Calculated properties

| Formula | Space group | Theory | Result |
|---|---|---|---|
| Hf2ZnN | #166 | PET-OMAD-S (machine-learned potential) | volume of the unit cell (hexagonal axes, 12 atoms) 180.1 Å³ |
| hexagonal cadmium telluride | - | PET-OMAD-S (machine-learned potential) | unit cell volume (4 atoms) 137.1 Å³ |
| Y4Se3 | R-3m | DFT-PBE | volume of the unit cell (hexagonal axes) 545.4 Å³; number of atoms in the cell 21; volume per atom 25.97 Å³ |
| Cu3VSe4 | I-43m | DFT-PBEsol | cell volume 267.9 Å³; number of formula units Z 2 |
| Ta2VNb3C6 | C2/m | PET-OMAD-S (machine-learned potential) | cell volume V 256.3 Å³; number of formula units Z 2; volume per atom 10.68 Å³ |
| YAlN2 | P4/mmm | LAK | unit-cell volume (4 atoms) 49.19 Å³ |
| Hf3Mo3Ge2As | #174 | DFT (r2SCAN) | unit-cell volume (Z = 1) 153.0 Å³ |
| MoPt2-type VPt2 | Immm | DFT (r2SCAN) | volume of the unit cell (Z = 2) 86.40 Å³ |
| tetragonal PTO | - | DFT-PBEsol | unit cell volume (Z = 1) 62.82 Å³ |
| HfZr2Ti2N5 | I4/mmm | DFT-PBE | unit cell volume 223.3 Å³; number of formula units Z 2 |
| LiMnIO6 | #149 | DFT (r2SCAN) | unit-cell volume (9 atoms) 100.3 Å³ |
| In2GaAlN4 | Cm | DFT-PBE | unit cell volume 214.9 Å³; number of formula units Z 2; volume per atom 13.43 Å³ |
| Mg3CdSnSiO8 | #160 | DFT-PBEsol | volume of the conventional unit cell (hexagonal axes) 465.2 Å³; number of formula units Z 3 |
| Sc4Sb3AsSe8Te4 | #160 | PET-OMAD-S+D3(BJ) (machine-learned potential) | cell volume (hexagonal axes, Z = 3) 1449 Å³; volume per atom 24.15 Å³ |
| CaCu3 | R-3m | DFT (r2SCAN) | unit cell volume (hexagonal axes, Z = 3) 217.2 Å³ |
| Hf4TaCu3Tl | #63 | DFT (r2SCAN) | volume of the conventional unit cell 668.5 Å³; number of atoms in the cell 36; volume per atom 18.57 Å³ |